DFT results

r²SCAN with spin-orbit coupling run on TaRhGe (Pnma, no. 62) finished: signed inversion gap at the r2SCAN level (positive if normal, negative if inverted) = -1.86 eV